At the r2SCAN+rVV10 level, Hg2CsCl5 [No. 140] shows a magnetic moment of 0.00 μB per formula unit.